PET-MAD-S 1.6 (machine-learned potential) run on Sc2Au2CdCu in I4/mmm (remark: without LO-TO splitting) finished: maximum zone-center phonon frequency (no LO-TO splitting) = 250 cm-1
DFT-r2SCAN run on HfTi3Ru4 in Pmmm finished: average Bader volume of Hf = 12.2 Å^3, average Bader volume of Ti = 9.3 Å^3, average Bader volume of Ru = 20.1 Å^3
r2SCAN+rVV10 run on BaCaCuSb2 in Cmc21 finished: principal EFG component Vzz at the Ba site = 6.66 ×10²¹ V/m², electric field gradient asymmetry η at the barium nucleus = 0.71, absolute value of eQV_zz/h at the barium nucleus = 38.0 MHz, highest nuclear quadrupole resonance frequency of barium = 20.5 MHz, principal EFG component Vzz at the Ca site = -0.81 ×10²¹ V/m², electric field gradient asymmetry η at the calcium nucleus = 0.94
r2SCAN+U+rVV10 run on vanadium disulfide in P1 finished: atomic volume = 18.6 Å³/atom